Crystal  Symmetry  Method  Result
Ba2SrPd9  R-3m  r2SCAN meta-GGA  DOS at the Fermi level 0.79 per eV per atom
rhombohedral RbLuO2(0001) with a trigonal Pr2O2S(0001) overlayer  -  r²SCAN+rVV10  ideal work of separation (W_sep) 0.21 J m-2; closest atomic contact across the interface 3.26 Å; interfacial dipole 0.70 eV